First-principles data

Ni<sub>7</sub>Ba<sub>12</sub>Na<sub>2</sub>O<sub>27</sub> (P321) was studied in r²SCAN, where its unit cell volume (48 atoms) equals 690.7 Å³.

antiperovskite Sr3SnO (Pm-3m) was studied in r²SCAN, where its unit-cell volume equals 136.3 Å³ and its number of formula units Z equals 1.

WTiB<sub>2</sub> (Amm2) was studied in r²SCAN, where its unit-cell volume equals 81.92 Å³ and its number of formula units Z equals 2.

Within GFN1-xTB (tight binding), Be<sub>2</sub>TeSe (P-4m2) is found to have a volume of the unit cell of 77.23 Å³ and a number of formula units Z of 1.

Within PBEsol, ZrAl (P4/mmm) is found to have a volume of the unit cell of 37.52 Å³ and a number of formula units Z of 1.

Mn<sub>2</sub>CuPN<sub>4</sub> (I-42m) was studied in r²SCAN, where its conventional cell volume (16 atoms) equals 172.2 Å³.

Within PBEsol, zinc metaphosphate (ZnP<sub>2</sub>O<sub>6</sub>) (C2/c) is found to have a volume of the conventional unit cell (36 atoms) of 411.2 Å³.

Zr3TaPb2C3 (P3m1) was studied in r²SCAN, where its unit-cell volume (Z = 1) equals 155.4 Å³.

Within HSE03, Zn<sub>2</sub>YAl (Fm-3m) is found to have a cell volume (16 atoms) of 295.4 Å³.

WVHf (Imma) was studied in LDA, where its volume of the unit cell equals 196.3 Å³, its number of formula units Z equals 4 and its volume per atom equals 16.36 Å³.

ZrHfC (P3m1) was studied in r²SCAN, where its conventional cell volume (3 atoms) equals 50.85 Å³ and its volume per atom equals 16.95 Å³.

Fe<sub>2</sub>W (P6<sub>3</sub>/mmc) was studied in PET-OMat-S (machine-learned potential), where its cell volume (12 atoms) equals 146.0 Å³.